r²SCAN run on CuGePSe [Pca21] finished: volume = 20 Å³ per atom
r²SCAN run on Ca5ScMg6 [Immm, No. 71] finished: mean Bader charge (Ca) = 1.20 e, mean Bader charge (Sc) = 0.68 e, mean Bader charge (Mg) = -1.11 e
r²SCAN+U shifted to the HSE06 gap run on MgMnUO6 [P42nm] finished: refractive index at long wavelengths = 2.36, electronic permittivity = 5.58, refractive index at 589 nm = 2.50, birefringence at long wavelengths = 0.105, birefringence at 589 nm = 0.094, Abbe number = 12
TASK run on Cu2HgSiSeS2Te [Cm, No. 8] (remark: doubtful) finished: hole mass (harmonic mean over directions) = 0.885 m_e
r²SCAN run on RuAsP [Pmn21] finished: volume = 16 Å³ per atom
r²SCAN run on YScIn2 [P4/mmm, No. 123] finished: interband ε2 (0.5 eV) = 36, interband ε2 (0.75 eV) = 32, interband ε2 (1 eV) = 27, interband ε2 (1.25 eV) = 17, interband ε2 (1.5 eV) = 17, interband ε2 (2 eV) = 18
r²SCAN+rVV10 run on tetragonal Ta2Se(001) deposited on cubic Ag2O(100) finished: shortest distance across = 2.88 Å, interface dipole = -0.747 eV
r²SCAN run on BiOSe [I4/mmm, No. 139], (101) surface, Bi termination above O finished: tensile surface stress averaged over directions = 1.3 N/m
r²SCAN+rVV10 run on AsTeS2 [P1, No. 1] finished: formation energy = 0.0 eV per atom
r²SCAN with independent particles and HSE06's gap, at 589 nm run on NaInW2O8 [P2/c, No. 13], gap: HSE06, wavelength: 589, thickness: 500 finished: refractive index at 589 nm, if that lies below the direct gap = 2.11, birefringence at 589 nm, if that lies below the direct gap = 0.064
r²SCAN+rVV10 run on AgAsSe2 [P3m1] finished: hole mass (in the ab plane) = 0.083 m_e, hole mass (along c) = 2.7 m_e
r²SCAN+rVV10 run on amorphous 69.7HfO2-12.4Al2O3-9SiO2-9ZrO2 (mol%) (remark: a learned potential made the glass) finished: electronic dielectric constant = 3.86, static dielectric constant = 15.8